First-principles data

cubic HfFeIrTl intermetallic [F-43m] was studied in revTPSS, where its conventional cell volume equals 257.2 Å³ and its number of formula units Z equals 4.
tetragonal V2NbFe intermetallic [P4/mmm] was studied in GGA-PBEsol, where its cell volume equals 53.57 Å³ and its number of formula units Z equals 1.
Within r²SCAN, orthorhombic BeTa intermetallic [Cmcm] is found to have a cell volume of 104.3 Å³ and a number of formula units Z of 4.
Within r²SCANh, cubic SnWO4 is found to have a volume of the conventional unit cell (Z = 4) of 399.1 Å³.